F12 Ga1 Rb4 Ta1 in No. 164 by PBEsol → conventional cell volume 318.2 Å³, number of formula units Z 1
C2 Pt1 Rb2 in No. 164 by SevenNet-0 (machine-learned potential) → conventional cell volume 134.2 Å³, number of formula units Z 1
niobium diselenide (NbSe<sub>2</sub>) in No. 6 by r²SCAN+rVV10 → conventional cell volume 406.2 Å³, number of atoms in the cell 15, volume per atom 27.08 Å³
Bi1 Cd1 Na1 in No. 186 by r²SCAN+rVV10 → conventional cell volume 164.9 Å³, number of atoms in the cell 6
B1 Fe2 Si2 Y2 in No. 12 by r2SCAN → conventional cell volume 224.1 Å³, number of formula units Z 2
Ir3 La2 Ni1 Sb4 in No. 115 by r2SCAN → conventional cell volume 217.0 Å³, number of atoms in the cell 10
MoPt3 in P63/mmc by HSE06 → conventional cell volume 120.4 Å³, number of atoms in the cell 8
Cs1 Cu2 F3 in No. 71 by r2SCAN → conventional cell volume 201.6 Å³, number of atoms in the cell 12
Ba1 Pd1 Si3 in No. 42 by r2SCAN → conventional cell volume 399.2 Å³, number of formula units Z 4
wurtzite InAs in P63mc by PET-MAD-S 1.6 (machine-learned potential) → conventional cell volume 113.7 Å³, number of atoms in the cell 4
Cu2GeSe3 in Cmc21 by r2SCAN → conventional cell volume 517.6 Å³, number of atoms in the cell 24
C1 Cr4 N3 in No. 65 by MACE-MPA-0 (machine-learned potential) → conventional cell volume 131.7 Å³, number of formula units Z 2